First-principles data

Formula & Space group & Method & Ce-site m_spin magnitude (incl. SOC, excl. Pr 4f moments) [μB] & net spin moment μS calculated with spin-orbit coupling, not counting the Pr 4f electrons [μB per formula unit] \\
\hline
PrCeO2Te & No. 107 & DFT-r2SCAN & 0.88 & 0.99 \\